Computed values

DFT-r2SCAN gives K2C3O7 (C2) a unit cell volume (Z = 2) of 371.5 Å³ and a volume per atom of 15.48 Å³. SCAN gives CsCl-type rhodium aluminide a unit cell volume (Z = 1) of 25.92 Å³. DFT-PBE predicts that In2GaAs3 (I-4m2) has a unit cell volume of 330.5 Å³, a number of formula units Z of 2 and a volume per atom of 27.55 Å³. DFT-r2SCAN gives Sr3SnO4 (R3m) a unit cell volume (hexagonal axes) of 414.0 Å³ and a number of formula units Z of 3.